| crystal | space group | functional | cell volume V (18 atoms) [Å³] |
|---|---|---|---|
| orthorhombic B6 La1 Tc1 V1 | Imm2, orthorhombic | r²SCAN | 183.2 |